Crystal  Space group  Functional  Result
nevskite (bismuth monoselenide)  -  GFN1-xTB (tight binding)  volume of the unit cell 320.4 Å³; number of atoms in the cell 12
Cr8ZrMo7F48  R-3  r2SCAN+U  unit cell volume (hexagonal axes) 2513 Å³; number of atoms in the cell 192
CaIrAs  Pmc21  r²SCAN  unit cell volume (Z = 4) 250.4 Å³
HfN5Tm4  I4/m  r²SCAN  cell volume V 262.6 Å³; number of formula units Z 2
KLiWO4 (lithium potassium tungstate)  I-4  PBE0  unit cell volume (Z = 2) 272.0 Å³
KCl (potassium chloride)  -  PBE  volume of the conventional unit cell 260.1 Å³; number of formula units Z 4
Ge3Ni2Ta  P4/mmm  HSEsol  unit cell volume (Z = 1) 81.27 Å³
B2NP  Cm  GFN1-xTB (tight binding)  conventional cell volume 142.3 Å³; number of formula units Z 4; volume per atom 8.891 Å³
InN2Sc  P3m1  PBEsol  volume of the unit cell 58.78 Å³; number of formula units Z 1
NiBe2Al  Fm-3m  PBE  volume of the conventional unit cell 161.0 Å³; number of atoms in the cell 16
AuGe2MnSr2  Pnma  PBE  unit cell volume 563.5 Å³; number of formula units Z 4
CaIn6Pt4  P-6m2  r²SCAN  conventional cell volume (Z = 1) 229.0 Å³
AlB2 (aluminum diboride)  P6/mmm  vdW-DF-cx  volume of the conventional unit cell (3 atoms) 25.69 Å³; volume per atom 8.565 Å³
MoAu  Cmme  BLYP  unit cell volume 144.7 Å³; number of atoms in the cell 8; volume per atom 18.09 Å³
InNZr2 MAX phase  -  r2SCAN+rVV10  conventional cell volume 138.6 Å³; number of formula units Z 2; volume per atom 17.32 Å³
CsF6Rb2Rh  R-3  PBEsol  cell volume (hexagonal axes, Z = 3) 595.1 Å³